With PBEsol, we obtain for CdZnS2 (#156) a conventional cell volume of 87.70 Å³, a number of formula units Z of 1 and a volume per atom of 21.92 Å³.
With SevenNet-0 (machine-learned potential), we obtain for BaAuO2 (#65) a conventional cell volume (16 atoms) of 298.7 Å³.
With r²SCAN, we obtain for Cu2CdSiSTe2Se (#8) a conventional cell volume (Z = 2) of 387.1 Å³.
Calculations on Ge2ZnO2Br2 (#2) with rev-vdW-DF2 yield a conventional cell volume (Z = 1) of 132.7 Å³.
Calculations on Cs2GeCl4 (#139) with r²SCAN+rVV10 yield a conventional cell volume (14 atoms) of 464.5 Å³.
Calculations on PtP2 (C2/c) with HSE06 yield a conventional cell volume of 201.5 Å³, a number of atoms in the cell of 12 and a volume per atom of 16.79 Å³.
Calculations on Hf2V (#12) with PBEsol yield a conventional cell volume of 223.0 Å³, a number of formula units Z of 4 and a volume per atom of 18.58 Å³.
Calculations on Bi2Te2Se (C2/m) with LDA yield a conventional cell volume (Z = 2) of 312.2 Å³.
Calculations on TiPtAu2 (#63) with EAM (force field) yield a conventional cell volume of 269.8 Å³ and a number of atoms in the cell of 16.
With r²SCAN, we obtain for Fe6RhAl (#123) a conventional cell volume of 99.36 Å³ and a number of formula units Z of 1.
With rigid-ion Morse (force field), we obtain for CoCaCr4O8 (#216) (remark: not the ground state) a conventional cell volume (Z = 4) of 639.7 Å³.
Calculations on BAlNP (#26) with r²SCAN yield a conventional cell volume (8 atoms) of 85.78 Å³.
With PBEsol, we obtain for Ir3Ni4 (#44) a conventional cell volume (14 atoms) of 169.3 Å³.
Calculations on YSc3C2S2 (P3m1) with r²SCAN yield a conventional cell volume of 130.4 Å³ and a number of atoms in the cell of 8.
With r²SCAN, we obtain for WNbCN (#51) a conventional cell volume (Z = 2) of 83.95 Å³.
Calculations on Be16Si15CAs32 (#82) with r²SCANh yield a conventional cell volume of 2372 Å³ and a number of atoms in the cell of 128.